{"compound": "BaZrO3", "space_group": "R-3c", "method": "rigid-ion Morse (force field)", "remark": "doubtful", "volume of the unit cell (hexagonal axes) [Å³]": 443.3, "number of atoms in the cell": 30}
{"compound": "orthorhombic dicobalt phosphide", "method": "PBEsol", "volume of the unit cell (12 atoms) [Å³]": 122.5}
{"compound": "sodium silver gallium telluride (NaAgGa2Te4)", "space_group": "I-4, tetragonal", "method": "PET-OMat-S (machine-learned potential)", "volume of the unit cell (16 atoms) [Å³]": 536.2, "volume per atom [Å³]": 33.51}
{"compound": "actinium bismuth iodide (Ac2BiI2)", "space_group": "R-3m, rhombohedral", "method": "r2SCAN+rVV10", "volume of the unit cell (hexagonal axes) [Å³]": 654.3, "number of formula units Z": 3}
{"compound": "indium gallium aluminum oxide (In2GaAlO6)", "space_group": "R3, rhombohedral", "method": "SevenNet-0+D3(BJ) (machine-learned potential)", "volume of the unit cell (hexagonal axes, 30 atoms) [Å³]": 324.9, "volume per atom [Å³]": 10.83}
{"compound": "potassium aluminum telluride (KAlTe2)", "space_group": "Fdd2, orthorhombic", "method": "r2SCAN+rVV10", "volume of the unit cell [Å³]": 1133, "number of atoms in the cell": 32}
{"compound": "cubic rhenium trioxide", "method": "r2SCAN", "volume of the unit cell [Å³]": 52.59, "number of atoms in the cell": 4, "volume per atom [Å³]": 13.15}
{"compound": "tantalum niobium nitride (Ta2NbN3)", "space_group": "P-62m, hexagonal", "method": "r2SCAN", "volume of the unit cell [Å³]": 68.23, "number of formula units Z": 1, "volume per atom [Å³]": 11.37}
{"compound": "ScHO2", "space_group": "P21/m, monoclinic", "method": "r2SCAN+D3(BJ)", "volume of the unit cell (8 atoms) [Å³]": 71.53}
{"compound": "Pt2Pd3Cu intermetallic", "space_group": "P4/mmm, tetragonal", "method": "r2SCAN", "volume of the unit cell [Å³]": 86.78, "number of formula units Z": 1}
{"compound": "ScZrS", "space_group": "P4/nmm", "method": "HISS", "volume of the unit cell (Z = 2) [Å³]": 120.0, "volume per atom [Å³]": 20.01}
{"compound": "Ti15Sr16PoO48", "space_group": "R-3, rhombohedral", "method": "r2SCAN", "volume of the unit cell (hexagonal axes, Z = 3) [Å³]": 2916, "volume per atom [Å³]": 12.15}
{"compound": "La4As2Br3", "space_group": "P-3m1, trigonal", "method": "optB86b-vdW", "volume of the unit cell [Å³]": 275.8, "number of formula units Z": 1}
{"compound": "Cu2Sn3S7", "space_group": "P63", "method": "r2SCAN", "volume of the unit cell (Z = 2) [Å³]": 501.8}
{"compound": "cadmium mercury zinc sulfide (Cd3Hg2ZnS6)", "space_group": "P3m1, trigonal", "method": "HISS+SOC", "volume of the unit cell (12 atoms) [Å³]": 290.0}
{"compound": "Ga2Al3SbP4", "space_group": "Cm", "method": "MACE-MPA-0 (machine-learned potential)", "volume of the unit cell [Å³]": 445.8, "number of formula units Z": 2}
{"compound": "strontium molybdenum selenide (SrMoSe3)", "space_group": "Pm-3m, cubic", "method": "HSE06", "volume of the unit cell [Å³]": 123.3, "number of formula units Z": 1}
{"compound": "ZrCs2Br5I", "space_group": "I4mm, tetragonal", "method": "PET-MAD-S 1.6 (machine-learned potential)", "volume of the unit cell [Å³]": 685.0, "number of atoms in the cell": 18, "volume per atom [Å³]": 38.06}
{"compound": "EuTiO3", "space_group": "Pm-3m", "method": "PBE", "volume of the unit cell [Å³]": 60.59, "number of atoms in the cell": 5}
{"compound": "scandium telluride (Sc8Te3)", "space_group": "C2/m, monoclinic", "method": "r2SCAN", "volume of the unit cell [Å³]": 2117, "number of formula units Z": 8, "volume per atom [Å³]": 24.06}
{"compound": "scandium hafnium oxide (Sc2Hf2O7)", "space_group": "C2/m, monoclinic", "method": "r2SCAN", "volume of the unit cell [Å³]": 318.7, "number of atoms in the cell": 22, "volume per atom [Å³]": 14.48}
{"compound": "calcium cadmium zinc telluride (Ca2CdZn2Te5)", "space_group": "I-4m2, tetragonal", "method": "r2SCAN", "volume of the unit cell (Z = 2) [Å³]": 711.8}
{"compound": "Al2AgSbTe2", "space_group": "I-4m2, tetragonal", "method": "r2SCAN+rVV10", "volume of the unit cell (Z = 2) [Å³]": 359.4, "volume per atom [Å³]": 29.95}
{"compound": "scandium titanium antimonide (ScTiSb)", "space_group": "P4/nmm, tetragonal", "method": "r2SCAN+rVV10", "volume of the unit cell [Å³]": 124.6, "number of formula units Z": 2}